crystal; symmetry; functional; result
triclinic Li3AlSe3; P1; r²SCAN+rVV10; "unit cell volume 1161 Å³; number of formula units Z 8"
hexagonal BaTiO3; P6_3/mmc; GGA-PBEsol; "volume of the unit cell (30 atoms) 388.6 Å³; volume per atom 12.95 Å³"
cubic Cs3TaS4; I-43m; LDA; "volume of the conventional unit cell 539.9 Å³; number of formula units Z 2"
tetragonal Zr4PdNi; I422; r²SCAN; "unit cell volume 231.0 Å³; number of atoms in the cell 12"
rhombohedral CsGeI3; -; r²SCAN; "volume of the unit cell (hexagonal axes) 668.4 Å³; number of atoms in the cell 15"
monoclinic Cs2SnTeS2; C2/m; r²SCAN+rVV10; volume of the conventional unit cell (Z = 4) 978.2 Å³
Zn2AsI; I-42d; r²SCAN+rVV10; "conventional cell volume (Z = 4) 428.2 Å³; volume per atom 26.76 Å³"
tetragonal Ti3Mn2Cu; P4/mmm; r²SCAN; "volume of the conventional unit cell 86.64 Å³; number of formula units Z 1"